First-principles data

Within HSE, AuCuIn2O2Se2 (P-4m2) is found to have a density of states within about 0.2 eV of the Fermi energy of 0.104 states/eV per atom. Within PBEsol+SOC, LiCeCu2P2 (P-3m1) is found to have a density of states within about 0.2 eV of the Fermi energy of 1.260 states/eV per atom, a largest single-site spin moment (m$_{max}$) of 0.604 Bohr magnetons and a largest single-atom μ$_{orb}$ (magnitude) of 0.414 Bohr magnetons. Ba2AuO4 (I4/mmm) was studied in r²SCAN+D4, where its density of states within about 0.2 eV of the Fermi energy equals 0.075 states/eV per atom. Within r²SCAN, NbRu2Cu (P4/mmm) is found to have a density of states within about 0.2 eV of the Fermi energy of 0.958 states/eV per atom and an avg. Fermi velocity v$_F$ of 3.402 10⁵ m/s. Pt$_5$Zn (P4/mmm, #123) was studied in r²SCAN, where its density of states within about 0.2 eV of the Fermi energy equals 1.175 states/eV per atom, its modulus of rigidity (Hill average) equals 60.67 GPa, its isotropic Young's modulus in the Voigt–Reuss–Hill (VRH) scheme equals 168.1 GPa, its second-order elastic constant C$_{11}$ equals 382.4 GPa, its second-order elastic constant C$_{12}$ equals 154.5 GPa and its second-order elastic constant C$_{13}$ equals 208.3 GPa. Ti2RhPtGa2 (P-6m2) was studied in rVV10, where its density of states within about 0.2 eV of the Fermi energy equals 0.642 states/eV per atom. Within GGA-PBEsol, Hf$_3$Cr$_5$ (Cmmm, #65) (remark: doubtful) is found to have a density of states within about 0.2 eV of the Fermi energy of 1.060 states/eV per atom, a spin polarization ratio near the Fermi energy of -47.84 % and a largest single-site spin moment (m$_{max}$) of 1.772 Bohr magnetons. Within r²SCAN, the (010) surface of ScHf2NiCu2Al3 (Amm2) (22.3 Å film) is found to have a density of states within about 0.2 eV of the Fermi energy of 0.596 states/eV per atom. Cu$_3$AgSn$_5$ (I$\bar{4}$m2, #119) (on the lattice of Cu3AgIn5) was studied in vdW-DF2 (remark: doubtful), where its density of states within about 0.2 eV of the Fermi energy equals 0.355 states/eV per atom. NiAs-type NbS (started as NiAs type) was studied in MS-PBEl, where its density of states within about 0.2 eV of the Fermi energy equals 0.654 states/eV per atom and its avg. Fermi velocity v$_F$ equals 5.521 10⁵ m/s. CrPd$_3$ (I4/mmm, #139) (-1.6% biaxial strain in the (001) plane) was studied in WC, where its density of states within about 0.2 eV of the Fermi energy equals 1.278 states/eV per atom, its spin polarization ratio near the Fermi energy equals 54.89 % and its largest single-site spin moment (m$_{max}$) equals 2.618 Bohr magnetons. Within GGA-PBEsol, Ru$_2$HfGe$_2$ (I4/mmm, #139) (on the lattice of Co2HfGe2) is found to have a density of states within about 0.2 eV of the Fermi energy of 0.701 states/eV per atom. Within PBEsol+SOC, Y$_2$MnRu$_2$ (Immm, #71) is found to have a density of states within about 0.2 eV of the Fermi energy of 0.918 states/eV per atom, a largest single-site spin moment (m$_{max}$) of 3.344 Bohr magnetons and a largest single-atom μ$_{orb}$ (magnitude) of 0.023 Bohr magnetons. Within DFT-LDA, HfFeCo$_4$ (F$\bar{4}$3m, #216) is found to have a density of states within about 0.2 eV of the Fermi energy of 1.270 states/eV per atom, a spin polarization ratio near the Fermi energy of -54.62 % and a largest single-site spin moment (m$_{max}$) of 2.647 Bohr magnetons. Within r²SCAN+rVV10, LaAuSi$_2$ (R$\bar{3}$m, #166) is found to have a density of states within about 0.2 eV of the Fermi energy of 0.165 states/eV per atom and an avg. Fermi velocity v$_F$ of 4.990 10⁵ m/s. The (100) surface of RhCu$_5$ (Cmmm, #65) (5.5 Å film) was studied in vdW-DF-C09, where its density of states within about 0.2 eV of the Fermi energy equals 0.760 states/eV per atom. Within MS-B86bl, Hf$_2$S (P6$_3$/mmc, #194) (-1.5% biaxial strain in the (0001) plane) (remark: doubtful) is found to have a density of states within about 0.2 eV of the Fermi energy of 0.487 states/eV per atom. Sc$_2$AlGa (P4/mmm, #123) was studied in GGA-PBEsol, where its density of states within about 0.2 eV of the Fermi energy equals 0.418 states/eV per atom, its avg. Fermi velocity v$_F$ equals 3.892 10⁵ m/s, its modulus of rigidity (Hill average) equals 38.62 GPa, its isotropic Young's modulus in the Voigt–Reuss–Hill (VRH) scheme equals 100.1 GPa, its second-order elastic constant C$_{11}$ equals 169.1 GPa and its second-order elastic constant C$_{12}$ equals 0.88 GPa. YCdCu (I4mm, #107) was studied in r²SCAN, where its density of states within about 0.2 eV of the Fermi energy equals 0.602 states/eV per atom, its avg. Fermi velocity v$_F$ equals 5.257 10⁵ m/s, its direction-averaged Drude plasma frequency equals 5.099 eV, its ħω_p,ab equals 5.162 eV, its intraband plasma frequency ω$_p$ (E ∥ c) equals 4.969 eV and its orientation-averaged ρλ product equals 12.03 10⁻¹⁶ Ω m². Within WC, PtIn$_2$ (Fm$\bar{3}$m, #225) (+2.25% uniaxial strain along [110], other dimensions held) is found to have a density of states within about 0.2 eV of the Fermi energy of 0.390 states/eV per atom, an avg. Fermi velocity v$_F$ of 11.11 10⁵ m/s, an energy relative to the unstrained structure of 4.713 meV/atom and a uniaxial stress (tension positive) of 2.914 GPa. A (100) slab of Sc$_3$SiSe (about 15 Å thick (on the ordered crystal's own axes), with Y for the outermost Sc) was studied in MS0, where its density of states within about 0.2 eV of the Fermi energy equals 0.932 states/eV per atom. Within DFT-LDA, RhCu$_2$Al (F$\bar{4}$3m, #216) is found to have a density of states within about 0.2 eV of the Fermi energy of 0.436 states/eV per atom and an avg. Fermi velocity v$_F$ of 6.491 10⁵ m/s. Co3PtCu4 (P2/m) (+0.8% biaxial strain in the (001) plane) was studied in GGA-PBEsol, where its density of states within about 0.2 eV of the Fermi energy equals 0.980 states/eV per atom, its spin polarization ratio near the Fermi energy equals -62.97 %, its largest single-site spin moment (m$_{max}$) equals 1.715 Bohr magnetons, its energy relative to the unstrained structure equals 0.749 meV/atom and its mean in-plane stress (negative in compression) equals 1.341 GPa. Ti2Ni4ZnAl (P-3m1) (-1.2% uniaxial strain along [1-100]) was studied in optB86b-vdW, where its density of states within about 0.2 eV of the Fermi energy equals 0.804 states/eV per atom.